r2SCAN+SOC predicts that Na2AuAs (Cmcm) (remark: The undoped crystal's own electrons and holes change the coefficient by 10 μV/K or more up to 10¹⁹ per cm³ at 600 K and up to 10¹⁹ at 900 K, and the second set's often at heavier doping and lower temperature too. Those values, of which some even have their sign reversed, hang on the gap, and on giving electrons and holes the same relaxation time. r2SCAN usually makes a gap too narrow. HSE06 gives these bands a gap of 0.69 eV) has an intrinsic c-axis thermopower at 300 K of -51 uV/K, an intrinsic c-axis thermopower at 600 K of -69 uV/K and an intrinsic c-axis thermopower at 900 K of -84 uV/K.